[HSE] magnesium cadmium zinc sulfide (MgCd₂Zn₃S₆) in P3m1, trigonal: unit-cell volume = 266.2 Å³, number of formula units Z = 1, volume per atom = 22.19 Å³
[HSE] thallium yttrium oxide (Tl₃Y₅O₁₂) in Pba2, orthorhombic: unit cell volume = 1185 Å³, number of atoms in the cell = 80